First-principles data

Within CHGNet 0.3.0 (machine-learned potential), CsCl-type LiAg is found to have a conventional cell volume of 32.68 Å³ and a number of formula units Z of 1.
Within HSE12s, CaAuAlSi2 in I-4m2 is found to have a conventional cell volume (10 atoms) of 187.4 Å³.